First-principles data

When NbGa3 (Fmmm) is calculated with MACE-MPA-0 (machine-learned potential), the cell volume V is 252.4 Å³ and the number of atoms in the cell is 16.

We ran rigid-ion Morse (force field) on monoclinic SnSi<sub>3</sub>O<sub>8</sub> (C2/m, no. 12) and found that its cell volume V (24 atoms) is 220.0 Å³ and its volume per atom is 9.168 Å³.

When rhombohedral In<sub>3</sub>Al<sub>2</sub>P<sub>2</sub>As<sub>3</sub> (R3m, no. 160) is calculated with PET-OMat-S+D3(BJ) (machine-learned potential), the unit cell volume (hexagonal axes, 30 atoms) is 748.8 Å³.

When C14 TiZn<sub>2</sub> (P6<sub>3</sub>/mmc, no. 194) is calculated with LDA, the unit-cell volume (Z = 4) is 167.0 Å³.

We ran HSE06+D3 on monoclinic InSb<sub>2</sub>S<sub>4</sub>I (C2/m, no. 12) and found that its unit-cell volume is 788.2 Å³ and its number of formula units Z is 4.

We ran PBEsol on Ti2Al (P63/mmc) and found that its cell volume V is 96.56 Å³ and its number of atoms in the cell is 6.

We ran PET-OMat-S (machine-learned potential) on tetragonal Ba<sub>2</sub>BiTaO<sub>6</sub> (P4/mmm, no. 123) and found that its unit cell volume is 163.4 Å³ and its number of formula units Z is 1.

When KInGe2O6 (C2/c) is calculated with r²SCAN, the cell volume V is 536.8 Å³ and the number of atoms in the cell is 40.

When orthorhombic PdNiGe<sub>2</sub> (Pmc2<sub>1</sub>, no. 26) is calculated with HSE06, the volume of the conventional unit cell is 116.6 Å³ and the number of formula units Z is 2.

We ran GFN1-xTB (tight binding) on trigonal GeSi<sub>7</sub> (P3m1, no. 156) and found that its conventional cell volume is 178.2 Å³ and its number of formula units Z is 1.

We ran r2SCAN+rVV10 on rhombohedral PbBiTe<sub>2</sub>Br (R3m, no. 160) and found that its volume of the unit cell (hexagonal axes, Z = 3) is 525.5 Å³.

When Li3Fe2O5 (P1) is calculated with r2SCAN+U, the cell volume (Z = 2) is 176.2 Å³.

When orthorhombic InGaAs<sub>2</sub> (Pca2<sub>1</sub>, no. 29) is calculated with r2SCAN+rVV10, the unit cell volume is 807.0 Å³, the number of formula units Z is 8 and the volume per atom is 25.22 Å³.

We ran r2SCAN+rVV10 on tetragonal KGaSb<sub>4</sub>Si<sub>2</sub>Se<sub>12</sub> (P-42c, no. 112) and found that its cell volume is 1166 Å³ and its number of atoms in the cell is 40.

When orthorhombic LaCrS<sub>3</sub> (Pnma, no. 62) is calculated with PBE, the cell volume V (20 atoms) is 393.6 Å³.

We ran PET-OMat-S (machine-learned potential) on orthorhombic BaInAs (Pnma, no. 62) and found that its unit cell volume is 398.4 Å³ and its number of formula units Z is 4.